Calculated properties

We ran r2SCAN+U on rhombohedral Al1 Co1 O6 Sm2 (space group R-3) and found that its αV/3 (r2SCAN+U, full QHA, 300 K) is 8.8 ×10⁻⁶ K⁻¹ and its fraction of the positive contribution to thermal expansion canceled by modes with negative Grüneisen parameters at room temperature (r2SCAN+U) is 0.0 %.